Simulation summary

AM05 run on ScZnPO (P4/nmm) finished: cell volume V = 114.0 Å³, number of formula units Z = 2, volume per atom = 14.25 Å³
DFT-LDA run on Ti6Al2N (Fm-3m) finished: cell volume V = 516.7 Å³, number of atoms in the cell = 36